When Y4Zr3O12 in P-1 is calculated with r2SCAN, the shear elastic modulus is 78 GPa and the Young's modulus E is 203 GPa. We ran r2SCAN+SOC on NaTlCaBr4 in Imma, No. 74 and found that its bandgap (r2SCAN, SOC included) is 3.89 eV. We ran r2SCAN on ordered In0.5Al0.5N in R3m, No. 160 and found that its volume is 13 Å^3/atom. We ran HSE06 on Ag3GeF8 in C222 and found that its theoretical energy gap for one spin direction is 3.86 eV. We ran r2SCAN on the (001) facet of BaPd2Se4 in P21/m, No. 11 (remark: may be polar) and found that its surface energy γ is 0.5 J/m2. When SrCaNiWO6 in Pc, No. 7 is calculated with r2SCAN+U, the unsigned on-site spin magnetic moment (Ni, w/ SOC) is 1.71 Bohr magnetons. We ran r2SCAN on MgRh6Cu in C2/m, No. 12 and found that its elastic modulus c44 is 138 GPa, its elastic modulus c55 is 92.5 GPa, its elastic modulus c66 is 133 GPa, its elastic modulus c15 is -28.5 GPa, its elastic modulus c25 is -4.7 GPa and its elastic modulus c35 is 31.1 GPa. When Ta5Tc3 in P4/mmm, No. 123 is calculated with r2SCAN, the real part of the dielectric function at 633 nm is 16 and the imaginary relative permittivity (2nk) at 633 nm is 35.